Computed values

At the DFT (r2SCAN) level, La₂RhRuO₈ (P1̄, triclinic) shows an average Bader volume of La of 18.6 Å^3, an average Bader volume of Rh of 10.2 Å^3, an average Bader volume of Ru of 10.0 Å^3 and an average Bader volume of O of 14.0 Å^3. At the DFT (r2SCAN) level, Mg₂ZrAg₃ (P4/mmm, tetragonal) shows a net spin moment of 0.00 Bohr magnetons per atom. According to HSE06 + spin-orbit coupling, electrons in lithium hexafluoroarsenate (R3̄, rhombohedral) has a (S²σ/τ)_max at T = 300 K of 4.2 ×10¹⁰ W/(m K² s), a (S²σ/τ)_max at T = 600 K of 11 ×10¹⁰ W/(m K² s) and a (S²σ/τ)_max at T = 900 K of 19 ×10¹⁰ W/(m K² s). According to DFT (r2SCAN), NbRh (Pmma, orthorhombic) has an elastic modulus c11 of 368 GPa, an elastic modulus c12 of 168 GPa, an elastic modulus c13 of 173 GPa, an elastic modulus c22 of 375 GPa, an elastic modulus c23 of 153 GPa and an elastic modulus c33 of 383 GPa. According to hybrid DFT (HSE06), a H interstitial in Hf₂Si₂N₂O₅ glass (remark: this method failed its lab check in oxides; a learned potential made the glass; the carrier often lies away from the defect) has a σ[ε(+1/0)] over sites, level referenced to the VBM of 0.28 eV and a σ[ε(0/-1)] over sites, level referenced to the VBM of 0.34 eV. According to DFT (r2SCAN), YScGa4 (F-43m) has a L* value of 81, a CIELAB a* of -2, a color parameter b* of -2 and a chroma C* of 3. At the DFT (r2SCAN) level, MnSc3Se6 (R-3) shows an E above hull of 109 meV/atom, an E_coh per atom of 4.61 eV per atom and a crystallographic density D_x of 4.60 g/cm3. At the PET-OMat-S (machine-learned potential) level, AgMnO₂ (C2/m, monoclinic) (remark: not the ground state) shows a mean atomic volume of 13.2 Å3/atom. At the r²SCAN+rVV10 with HSE06 band edges level, Pmc21 InGaN2(010) [wurtzite (10-10)] on C2/c Nb2O5(100) shows a hole barrier from the film into the substrate of 1.75 eV and an electron barrier from the substrate into the film of -0.760 eV. According to DFT (r2SCAN), Hf₂CP (R3̄m, rhombohedral) has an asymmetry parameter η of the P EFG tensor of 0.00. According to hybrid DFT (HSE06), a missing Te atom in MgCd₇Te₈ (F4̄3m, cubic) (Wyckoff 16e, x = 0.62, y = 0.62, z = 0.62) (remark: further charges may be stable) has a transition level (2+/0) above E_v of 1.05 eV and a transition level (2+/0) below E_c of 0.71 eV. At the DFT (r2SCAN) level, Sc₂MnCuGa₄ (Amm2, orthorhombic) shows a first-neighbor distance r(Ga–Ga) of 2.49 Å, a shortest Cu–Ga distance of 2.51 Å, a shortest Mn–Ga distance of 2.52 Å, a shortest Sc–Mn distance of 2.81 Å and a shortest Sc–Ga distance of 2.84 Å. At the DD-r²SCANH with spin-orbit coupling level, CaGe₃Se₄ (R3m, rhombohedral) shows a calculated E_g of 1.07 eV. At the DFT (r2SCAN) level, a neutral Sn vacancy in L12 Pt3Sn (Pm-3m) (Sn-rich) shows an unrelaxed formation energy E_f of 2.56 eV and a ΔM_net of 0.0 μ_B. According to r²SCAN+rVV10 with HSE06 band edges, orthorhombic BiInO₃(110) contacted by cubic ScAl₃(100) (remark: this method failed a lab check: a barrier's change between two metals on one substrate) has a p-SBH of 2.72 eV. At the DFT (r2SCAN) level, CaPtZn₂ (Cmcm, orthorhombic) shows an electric field gradient V_zz at Ca of 2.85 ×10²¹ V/m², an asymmetry parameter η of the Ca EFG tensor of 0.79, a modulus of the calcium nuclear quadrupole coupling e²Qq/h of 2.81 MHz, a highest ν_NQR(Ca) of 0.563 MHz, an electric field gradient V_zz at Zn of 2.73 ×10²¹ V/m² and an asymmetry parameter η of the Zn EFG tensor of 0.61. According to r²SCAN+rVV10, P63/mcm Nb5N6(10-10) on I41/a SrMoO4(001) has a minimum atom–atom distance between film and substrate of 1.95 Å and an interface dipole potential of -0.25 eV. According to DFT (r2SCAN), CaPd5As2 (Immm) has a spectral width of the indefinite-permittivity range of 0.00 eV and an average interband ε₂ between 800 and 2500 nm of 32. At the BEEF-vdW level, Mg₅S₄Se (I4/mmm, tetragonal) shows a hole effective mass (harmonic mean over directions) of 0.508 m₀. According to r²SCAN+rVV10, RbHfSe₃ (C2/m, monoclinic) has an E above hull of 65 meV/atom, an E_coh per atom of 4.49 eV per atom, a crystallographic density D_x of 5.60 g/cm3 and a SOC-corrected formation energy of -1.364 eV per atom. At the RPA+ on HSE06's orbitals level, B migration by the interstitial mechanism in BeO (wurtzite, charge -1) (remark: this method missed its lab check) shows a diffusion barrier in the (0 0 1) plane of 1.03 eV. According to DFT (r2SCAN), KNa₂Tl₃F₆ (C2/m, monoclinic) has a shortest Na–F distance of 2.25 Å, a shortest Tl–F distance of 2.43 Å and a shortest K–F distance of 2.59 Å. At the DFT (r2SCAN) level, Co13Ni3 (Amm2) shows a DOS at E_F of 0.73 per eV per atom. At the DFT (r2SCAN) level, AgZn₂GaAl (P2₁/m, monoclinic) shows a mean atomic volume of 16.9 Å3/atom.